DFT results

When tetragonal La3Pd7Ga2 (I4/mmm, No. 139) is calculated with r2SCAN, the Bader partial charge averaged over La sites is 1.54 e, the Bader partial charge averaged over Pd sites is -0.72 e and the Bader partial charge averaged over Ga sites is 0.19 e.